First-principles data

PbTa2O6 [P-31m, no. 162]; PET-OMAD-S (machine-learned potential); unit cell volume (Z = 1) 129.4 Å³
HfCr2 [P63/mmc]; r²SCAN; unit cell volume (12 atoms) 187.4 Å³; volume per atom 15.62 Å³
Mn2OS [P21/m, no. 11]; GGA-PBEsol; unit cell volume 105.4 Å³; number of atoms in the cell 8
C7H3F2As [P21/m, no. 11]; HSE06+D3; unit cell volume 362.4 Å³; number of atoms in the cell 26
AlB3N4 [Imm2, no. 44]; GFN1-xTB (tight binding) (remark: doubtful: it relaxed to a cell whose proportions differ from the given one's by over 8%); conventional cell volume 184.8 Å³; number of atoms in the cell 16
CuGaSnSe4 [I-4, no. 82]; r²SCAN; conventional cell volume 352.1 Å³; number of atoms in the cell 14
TlCu3Se2 [C2/m]; HSE; unit cell volume (24 atoms) 487.9 Å³
HfAlC2 [P4/mmm, no. 123]; r²SCAN; unit cell volume 45.98 Å³; number of formula units Z 1
BaTaN2 [R-3m]; BEEF-vdW; conventional cell volume (hexagonal axes) 176.6 Å³; number of formula units Z 3; volume per atom 14.72 Å³
YNbAsO [P4/nmm, no. 129]; r²SCAN; unit-cell volume 141.2 Å³; number of formula units Z 2; volume per atom 17.65 Å³
FeCo5Ga2 [I4/mmm, no. 139]; MACE-MPA-0 (machine-learned potential); cell volume (16 atoms) 188.1 Å³
Ti5TaFe4 [P4/mmm, no. 123]; r²SCAN; volume of the conventional unit cell (Z = 1) 136.6 Å³
SrCaNI [P-3m1, no. 164]; r2SCAN+SOC; volume of the unit cell 198.7 Å³; number of formula units Z 2; volume per atom 24.83 Å³
MoW3O8 [Pm-3m, no. 221]; GGA-PBEsol; volume of the unit cell (12 atoms) 118.5 Å³; volume per atom 9.873 Å³
Sr5V3O13 [P63/m]; r²SCAN; unit cell volume (42 atoms) 652.3 Å³
Sc4GeAsTe2 [P2/m, no. 10]; r²SCAN; unit cell volume 185.0 Å³; number of formula units Z 1